Simulation summary

With r2SCAN with HSE06 band edges, we obtain for Al substituting for Si (Al<sub>Si</sub>) in Cu<sub>2</sub>SiS<sub>3</sub> in Cmc2<sub>1</sub> (at the allowed chemical potentials that minimize its formation energy) a defect formation energy at mid-gap of 0.02 eV.

Calculations on a native O interstitial (O<sub>i</sub>) in palmierite-type barium phosphate (at the allowed chemical potentials that minimize its formation energy) with r2SCAN with HSE06 band edges yield a defect formation energy at mid-gap of 2.58 eV.

With r2SCAN+rVV10 with HSE06 band edges, we obtain for Se substituting for S (Se<sub>S</sub>) in beta-gallium(II) sulfide (at the allowed chemical potentials that minimize its formation energy) a defect formation energy at mid-gap of 0.04 eV.

With r2SCAN+rVV10 with HSE06 band edges, we obtain for O substituting for As (O<sub>As</sub>) in K<sub>3</sub>AlAs<sub>2</sub> in P-1 (most favourable growth environment for this defect, position 2i, (x, y, z) = (0.37, 0.28, 0.65)) (remark: further charges may be stable) a defect formation energy at mid-gap of 0.66 eV.